DFT results

Within rev-vdW-DF2, a Bi_Sb center (site 1 of 2) in monoclinic Ti11Sb5 [C2] (substitution level 1/10) (remark: doubtful: it includes the strain energy of another functional's geometry) is found to have a substitution energy E_sub of 1.21 eV.